Computed values

With r²SCAN and r²SCAN+rVV10, we obtain for AgCd₂InS₄ (space group I4̄2m) (remark: signs depend on the cell's orientation) an ions' part of the Pockels coefficient (r63) of 1.65 pm/V and an ions' part of the Pockels coefficient (r41) of 1.47 pm/V.
Calculations on Na2PdS2 (space group Cmc21) with DFT-r2SCAN (remark: signs depend on the cell's orientation) yield an ions' part of the Pockels coefficient (r51) of -0.69 pm/V, an ions' part of the Pockels coefficient (r33) of 2.66 pm/V, an ions' part of the Pockels coefficient (r13) of 0.09 pm/V, an ions' part of the Pockels coefficient (r23) of -1.23 pm/V and an ions' part of the Pockels coefficient (r42) of -0.09 pm/V.
With DFT-r2SCAN, we obtain for Rb₂Sr₂(CO₃)₃ (space group I2₁3) (remark: signs depend on the cell's orientation) an ions' part of the Pockels coefficient (r41) of -0.46 pm/V.
With DFT-r2SCAN, we obtain for Cu₂ZnSiTeS₃ (space group Cm) (remark: signs depend on the cell's orientation) an ions' part of the Pockels coefficient (r51) of -0.61 pm/V, an ions' part of the Pockels coefficient (r13) of -0.13 pm/V, an ions' part of the Pockels coefficient (r53) of -0.29 pm/V, an ions' part of the Pockels coefficient (r33) of 0.04 pm/V, an ions' part of the Pockels coefficient (r31) of -0.22 pm/V and an ions' part of the Pockels coefficient (r11) of -0.34 pm/V.
Calculations on MgZn₃S₄ (space group P4̄3m) with DFT-r2SCAN (remark: signs depend on the cell's orientation) yield an ions' part of the Pockels coefficient (r41) of -0.26 pm/V.
Calculations on Sc2Zr8O19 (space group P-4m2) with DFT-r2SCAN (remark: signs depend on the cell's orientation) yield an ions' part of the Pockels coefficient (r51) of -0.58 pm/V and an ions' part of the Pockels coefficient (r13) of -0.04 pm/V.
Calculations on Pb4Zr3TiO12 (space group P1) with DFT-r2SCAN (remark: signs depend on the cell's orientation) yield an ions' part of the Pockels coefficient (r22) of 14.0 pm/V, an ions' part of the Pockels coefficient (r61) of 11.4 pm/V, an ions' part of the Pockels coefficient (r33) of -11.2 pm/V, an ions' part of the Pockels coefficient (r12) of 8.22 pm/V, an ions' part of the Pockels coefficient (r11) of 6.02 pm/V and an ions' part of the Pockels coefficient (r32) of 5.31 pm/V.
Calculations on Er₃GaS₆ (space group Cmc2₁) with DFT-r2SCAN (remark: signs depend on the cell's orientation) yield an ions' part of the Pockels coefficient (r33) of 1.48 pm/V, an ions' part of the Pockels coefficient (r23) of -0.83 pm/V, an ions' part of the Pockels coefficient (r42) of -0.52 pm/V, an ions' part of the Pockels coefficient (r13) of -0.25 pm/V and an ions' part of the Pockels coefficient (r51) of -0.21 pm/V.
Calculations on Bi₇O₅F₁₁ (space group C2) with DFT-r2SCAN (remark: signs depend on the cell's orientation) yield an ions' part of the Pockels coefficient (r43) of -1.61 pm/V, an ions' part of the Pockels coefficient (r61) of 1.37 pm/V, an ions' part of the Pockels coefficient (r52) of -0.62 pm/V, an ions' part of the Pockels coefficient (r63) of -0.19 pm/V, an ions' part of the Pockels coefficient (r12) of -0.24 pm/V and an ions' part of the Pockels coefficient (r32) of -0.12 pm/V.
Calculations on SnGeSiO₆ (space group P312) with DFT-r2SCAN (remark: signs depend on the cell's orientation) yield an ions' part of the Pockels coefficient (r22) of 0.02 pm/V and an ions' part of the Pockels coefficient (r41) of -0.05 pm/V.
Calculations on PtP₂S₆ (space group C2) with r²SCAN and r²SCAN+rVV10 (remark: signs depend on the cell's orientation) yield an ions' part of the Pockels coefficient (r61) of -0.17 pm/V, an ions' part of the Pockels coefficient (r12) of -0.08 pm/V, an ions' part of the Pockels coefficient (r22) of 0.09 pm/V, an ions' part of the Pockels coefficient (r32) of 0.11 pm/V, an ions' part of the Pockels coefficient (r43) of 0.01 pm/V and an ions' part of the Pockels coefficient (r41) of -0.12 pm/V.
With r²SCAN and r²SCAN+rVV10, we obtain for Mg₃HgTe₄ (space group P4̄3m) (remark: signs depend on the cell's orientation) an ions' part of the Pockels coefficient (r41) of -2.73 pm/V.
With DFT-r2SCAN, we obtain for Cu2CdSiTeS3 (space group Cm) (remark: signs depend on the cell's orientation) an ions' part of the Pockels coefficient (r51) of -0.92 pm/V, an ions' part of the Pockels coefficient (r13) of -0.15 pm/V, an ions' part of the Pockels coefficient (r11) of -0.47 pm/V, an ions' part of the Pockels coefficient (r31) of -0.37 pm/V, an ions' part of the Pockels coefficient (r53) of -0.31 pm/V and an ions' part of the Pockels coefficient (r33) of 0.45 pm/V.
Calculations on Sr₅(BO₃)₃Cl (space group C222₁) with DFT-r2SCAN (remark: signs depend on the cell's orientation) yield an ions' part of the Pockels coefficient (r41) of 0.01 pm/V, an ions' part of the Pockels coefficient (r52) of -0.10 pm/V and an ions' part of the Pockels coefficient (r63) of -0.17 pm/V.
With DFT-r2SCAN, we obtain for platinum(IV) fluoride (space group Fdd2) (remark: signs depend on the cell's orientation) an ions' part of the Pockels coefficient (r51) of -1.11 pm/V, an ions' part of the Pockels coefficient (r13) of -0.24 pm/V, an ions' part of the Pockels coefficient (r42) of -1.09 pm/V, an ions' part of the Pockels coefficient (r23) of -0.16 pm/V and an ions' part of the Pockels coefficient (r33) of -1.01 pm/V.
Calculations on half-Heusler FeTiTe with DFT-r2SCAN (remark: signs depend on the cell's orientation) yield an ions' part of the Pockels coefficient (r41) of 1.20 pm/V.
With r²SCAN and r²SCAN+rVV10, we obtain for Ag₂ScGaSe₄ (space group I4̄) (remark: signs depend on the cell's orientation) an ions' part of the Pockels coefficient (r41) of -2.15 pm/V, an ions' part of the Pockels coefficient (r63) of -1.96 pm/V, an ions' part of the Pockels coefficient (r13) of 0.58 pm/V and an ions' part of the Pockels coefficient (r51) of 0.54 pm/V.